Calculated properties

Within r2SCAN meta-GGA, Ni4Ge3Si [No. 6] is found to have a unscreened plasma energy of free electrons of 5.19 eV, a least unscreened plasma energy over polarisations of 4.69 eV, a lowest plasmon of 19.42 eV, a sunlight absorbed by an opaque piece of 44 %, a daylight through a 10 nm film of 21 % and a width of hyperbolic range of 0.00 eV.
La2Rh4IrB4 [No. 69] was studied in r2SCAN meta-GGA, where its unscreened plasma energy of free electrons equals 2.76 eV, its least unscreened plasma energy over polarisations equals 1.86 eV, its lowest plasmon equals 13.03 eV, its sunlight absorbed by an opaque piece equals 48 %, its daylight through a 10 nm film equals 24 % and its width of hyperbolic range equals 0.00 eV.